Simulation summary

| compound | symmetry | functional | result |
|---|---|---|---|
| La$_3$Sb | #221 | hybrid DFT (HSE06) | N(E) within ~0.2 eV of E$_F$ 1.028 states/eV per atom; Fermi velocity averaged over the Fermi surface 4.704 10⁵ m/s |
| Li$_2$H$_2$Te | #71 | r2SCAN shifted to the HSE06 gap | photon energy hν at the 1 per micron onset of direct absorption 4.23 eV; calculated onset–gap separation (E$_{onset}$ − E$_{gap}$) 0.47 eV; photon energy hν at the 10 per micron onset of direct absorption 4.35 eV; absorption coefficient at 589 nm from direct transitions 0.00 per μm; ideal solar cell efficiency for a 0.5 μm thick absorber with direct absorption only 0.0 % |